formula; symmetry; system; method; result
YMnZn11; C2/m; -; DFT (r2SCAN); "plasma frequency 3.57 eV; Fermi velocity v_F (rms) 5.83 ×10⁵ m/s; product of electrical resistivity ρ and carrier mean free path λ 24.7 ×10⁻¹⁶ Ω m²; smallest intraband plasma frequency 3.11 eV; largest principal value of ω_p 4.17 eV; ρ_0λ along the best axis 19.8 ×10⁻¹⁶ Ω m²"
InY8S4; I4/m; -; r²SCAN+rVV10; "bare intraband plasma frequency ħω_p 1.89 eV; minimum unscreened plasma energy over polarizations 1.62 eV; lowest bulk plasmon energy 14.50 eV; opaque-surface solar absorptance α_sol 50 %; visible light transmittance of a 10 nm film 39 %; width of the hyperbolic region 0.00 eV"
ordered ZnSe0.875S0.125; F-43m; native S interstitial; hybrid DFT (HSE06); "(0/+) thermodynamic transition level above the valence band edge 0.25 eV; (0/+) thermodynamic transition level below the conduction band edge 2.21 eV"
MnFeS2; P-4m2; -; r²SCAN+rVV10; "rms vibrational amplitude of manganese along a single axis at T = 298 K 0.119 Å; rms vibrational amplitude of iron along a single axis at T = 298 K 0.119 Å; rms vibrational amplitude of sulfur along a single axis at T = 298 K 0.115 Å"